rhombohedral Ca1 S2 Yb1 (R-3m, No. 166) by r²SCAN -> unit cell volume (hexagonal axes, Z = 3) 267.5 Å³
rhombohedral As6 Cu3 K6 Li1 Si2 (R32, No. 155) by r2SCAN+rVV10 -> unit cell volume (hexagonal axes, 108 atoms) 2671 Å³
tetragonal Co1 Ge2 Ni3 (P4mm, No. 99) by PET-OMat-S (machine-learned potential) -> unit cell volume (6 atoms) 73.90 Å³
orthorhombic Ga3 In1 P1 Sb3 (Pmm2, No. 25) by HISS -> unit cell volume 219.5 Å³, number of atoms in the cell 8
tetragonal Al3 Au1 Pd2 (P4/mmm, No. 123) by optB88-vdW -> unit cell volume 90.89 Å³, number of atoms in the cell 6
rhombohedral Cd1 Hf1 O3 (R3c, No. 161) by GGA-PBEsol -> unit cell volume (hexagonal axes) 379.9 Å³, number of formula units Z 6
beta1-Ni3Si by r²SCAN -> unit cell volume (4 atoms) 41.72 Å³, volume per atom 10.43 Å³
monoclinic Li3 Ni2 O6 Sb1 (C2/m, No. 12) by r²SCAN -> unit cell volume (24 atoms) 223.5 Å³
FePt2Li (P4/mmm) by MACE-MPA-0 (machine-learned potential) (remark: not the ground state) -> unit cell volume 55.13 Å³, number of atoms in the cell 4
rhombohedral Ge2 Nd2 Zn15 (R-3m, No. 166) by r²SCAN -> unit cell volume (hexagonal axes, Z = 3) 930.8 Å³, volume per atom 16.33 Å³
tetragonal N1 Sc2 (I4_1/amd, No. 141) by r²SCAN -> unit cell volume (Z = 4) 191.7 Å³
LaZrNi2Ge2 (P-3m1) by r²SCAN -> unit cell volume 110.3 Å³, number of formula units Z 1
monoclinic Co1 Sc5 (C2/m, No. 12) by r²SCAN -> unit cell volume 258.5 Å³, number of atoms in the cell 12, volume per atom 21.54 Å³
orthorhombic Ru3 Ta3 W2 (Imm2, No. 44) by r²SCAN -> unit cell volume (16 atoms) 253.6 Å³
monoclinic Ge1 In2 Te4 (C2/m, No. 12) by DFT-LDA -> unit cell volume 404.1 Å³, number of formula units Z 2
orthorhombic Ge1 O1 (Pca2_1, No. 29) by rVV10 -> unit cell volume (Z = 4) 134.8 Å³